Calculated properties

monoclinic ordered In0.75Al0.25Sb0.25P0.25As0.5 (space group Cm) was studied in LDA, where its volume of the unit cell equals 430.3 Å³, its number of atoms in the cell equals 16 and its volume per atom equals 26.89 Å³.
Within GGA-PBE, BaCaRuO4 (space group I4mm) is found to have a volume of the unit cell of 199.4 Å³ and a number of atoms in the cell of 14.
trigonal LaZrCo2Ge2 (space group P-3m1) was studied in GGA-PBEsol, where its volume of the unit cell (6 atoms) equals 107.1 Å³ and its volume per atom equals 17.84 Å³.
Within r²SCAN, monoclinic SrAu11Ge (space group C2/m) is found to have a volume of the unit cell (Z = 2) of 503.4 Å³ and a volume per atom of 19.36 Å³.
Al (space group Fm-3m) was studied in r2SCAN0, where its volume of the unit cell equals 63.24 Å³ and its number of atoms in the cell equals 4.
hexagonal V2ZnN (space group P6_3/mmc) was studied in MACE-MPA-0 (machine-learned potential), where its volume of the unit cell equals 93.01 Å³ and its number of atoms in the cell equals 8.
rhombohedral SrSnSe2 (space group R-3m) was studied in r2SCAN+rVV10, where its volume of the unit cell (hexagonal axes, Z = 3) equals 349.8 Å³.
trigonal Sn2Ge4SeTe5 (space group P3m1) was studied in PET-MAD-S 1.6 (machine-learned potential), where its volume of the unit cell (12 atoms) equals 347.4 Å³.
Within r²SCAN, triclinic CoNi2B (space group P1) is found to have a volume of the unit cell of 146.5 Å³, a number of atoms in the cell of 16 and a volume per atom of 9.157 Å³.
Within r²SCAN, tetragonal Sr2Ca2SbBiO (space group I4mm) is found to have a volume of the unit cell of 395.5 Å³ and a number of formula units Z of 2.
Within r²SCAN, cubic TaIrCoCu (space group F-43m) is found to have a volume of the unit cell of 216.8 Å³, a number of atoms in the cell of 16 and a volume per atom of 13.55 Å³.
Within r2SCAN-L, nantokite (CuCl) is found to have a volume of the unit cell of 155.0 Å³ and a number of formula units Z of 4.
monoclinic Nb3Si4C5Ge2 (space group Cm) was studied in MACE-MPA-0 (machine-learned potential), where its volume of the unit cell (28 atoms) equals 355.1 Å³.
Within r²SCAN, C15 ScIr2 is found to have a volume of the unit cell (24 atoms) of 400.7 Å³.
Within r2SCAN+rVV10, monoclinic Ga2O3 is found to have a volume of the unit cell of 208.4 Å³ and a number of atoms in the cell of 20.
Within HSE06, cubic La(HF2)3 (space group Pm-3) is found to have a volume of the unit cell of 99.90 Å³, a number of atoms in the cell of 10 and a volume per atom of 9.990 Å³.